Cs2Zn3SnAs4 (C222); r²SCAN+rVV10; bulk modulus B: 34 GPa
Ni2RhPt8 (P-1); DFT (r2SCAN); nickel 3d occupation number per atom: 8.6; band center ε_3d − EF of occupied Ni states: -2.30 eV; rhodium 4d occupation number per atom: 8.2; band center ε_4d − EF of occupied Rh states: -2.73 eV; platinum 5d occupation number per atom: 8.9; band center ε_5d − EF of occupied Pt states: -3.56 eV
Ga4TeSe2S (Pm); r²SCAN+D3(BJ) (remark: without LO-TO splitting); highest optical phonon frequency at Γ: 332 cm^-1
silver cadmium tin sulfide Ag₂CdSnS₄ (Pm); GAM; volume: 27.0 A^3/atom
ScAgBi2 (P4/nmm); r²SCAN+rVV10; stiffness coefficient c11: 104 GPa; stiffness coefficient c12: 67.8 GPa; stiffness coefficient c13: 53.7 GPa; stiffness coefficient c33: 78.9 GPa; stiffness coefficient c44: 22.0 GPa; stiffness coefficient c66: 37.1 GPa
intermetallic Sr₁₂Ga₆Sn (Im-3); DFT (r2SCAN); electric field gradient Vzz at Sr: 3.79 ×10²¹ V/m²; Sr quadrupolar asymmetry parameter ηQ: 0.57; size of the Sr NMR quadrupolar coupling CQ: 28.0 MHz; position of the highest-frequency peak in the strontium NQR spectrum: 4.53 MHz; electric field gradient Vzz at Ga: 5.52 ×10²¹ V/m²; Ga quadrupolar asymmetry parameter ηQ: 0.32
lithium beryllium aluminum telluride LiBe₂AlTe₄ (I-42m); r²SCAN+rVV10 shifted to the HSE06 gap; zero-frequency electronic refractive index: 2.54; optical permittivity ε_opt: 6.47; optical constant n at 589 nm: 2.71; birefringence Δn at long wavelengths: 0.021; refractive-index anisotropy at 589 nm: 0.026; Abbe number Vd: 13
lanthanum scandium aluminum sulfide La₂ScAlS₆ (P2₁/c), 300 K; DFT (r2SCAN); frequency at 50% cumulative lattice thermal conductivity for 100 nm grains: 57 cm^-1; frequency at 90% cumulative lattice thermal conductivity for 100 nm grains: 267 cm^-1